Computed values

When monoclinic rubidium barium tin antimonide (Rb$_{4}$Ba$_{2}$SnSb$_{4}$) in Cc is calculated with r2SCAN+rVV10, the convex hull distance ΔE$_{hull}$ is 0.0 meV/atom, the cohesion energy is 2.84 eV atom⁻¹, the density is 4.30 g/cc and the formation energy per atom including spin-orbit coupling is -0.801 eV atom⁻¹. We ran r2SCAN+rVV10 on monoclinic Rb$_{2}$TbSbTe$_{4}$ in P2/m and found that its effective mass of electrons is 0.26 m0. We ran r2SCAN+rVV10 on the monoclinic Bi$_{3}$PS$_{3}$(100) surface in P2$_{1}$/m (S-terminated, with Bi beneath) and found that its calculated band gap at the surface is 0.49 eV. When rhombohedral intermetallic Ti$_{2}$CoAl$_{3}$ in R$\bar{3}$m (on the lattice of Ti2AgAl3) is calculated with HSE06, the lowest optical phonon frequency at Γ (imaginary shown as negative) is 84.63 cm^-1. We ran HSE06 with spin–orbit coupling on electrons in tetragonal CsAuBr3 perovskite in I4/mmm and found that its Seebeck coefficient (1e+18 cm⁻³ doping, 600 K) is -560 μV/K, its Seebeck coefficient (1e+19 cm⁻³ doping, 600 K) is -370 μV/K, its Seebeck coefficient (1e+20 cm⁻³ doping, 600 K) is -175 μV/K and its Seebeck coefficient (1e+21 cm⁻³ doping, 600 K) is -36 μV/K. We ran PBEsol on Sc6AsP2S3 in C2/m and found that its enthalpy of formation is -1.81 eV atom⁻¹. When triclinic NaYbP$_{2}$S$_{6}$ in P$\bar{1}$ is calculated with revPBE, the V/N is 25.1 Å^3/atom. When Tl2ZnSnSe4 in I-42m is calculated with AM05, the effective mass of electrons is 0.39 m0.